DFT results

[r2SCAN] Ac2 N3 V1 [C2/c, no. 15]: size of the spin moment per vanadium atom with spin-orbit interaction included = 0.42 Bohr magnetons, net μ_spin (SOC) = 0.75 μB per formula unit
[LDA] ZrTaNi2Si4 [P4mm]: density of electronic states g(E) within roughly 0.2 eV on either side of the Fermi level = 0.712 states/eV per atom, maximum site-projected spin moment = 0.000 Bohr magnetons